DFT results

BaSrInSbO<sub>6</sub> (F-43m, cubic)
functional: r²SCAN
maximum clamped-ion Pockels coefficient: 0.05 pm/V
optical index n: 2.011